When a B_{Si} center in silicon disulfide (P2_1/c) is calculated with r2SCAN+rVV10 with HSE06 band edges, the acceptor level (0/−) above E_v is 1.48 eV and the acceptor level (0/−) below E_c is 2.60 eV.
When O vacancy in Bi2TeO6 (P21/c) (site 4e at 0.14 0.09 0.22) is calculated with HSE (remark: further charges may be stable), the transition level (2+/0) above E_v is 2.16 eV and the transition level (2+/0) below E_c is 2.75 eV.
We ran r2SCAN+rVV10 with HSE06 band edges on a V_{Se} center in CdGaSbSe (R3m) and found that its acceptor level (0/−) above E_v is 0.94 eV, its acceptor level (0/−) below E_c is 0.02 eV, its double acceptor level (−/2−) above E_v is 0.96 eV and its double acceptor level (−/2−) below E_c is 0.01 eV.
We ran r2SCAN+rVV10 with HSE06 band edges on a W_{Nb} center in Ag3NbS4 (P-43m) and found that its donor level (+/0) above E_v is 1.28 eV, its donor level (+/0) below E_c is 1.28 eV, its acceptor level (0/−) above E_v is 2.29 eV and its acceptor level (0/−) below E_c is 0.27 eV.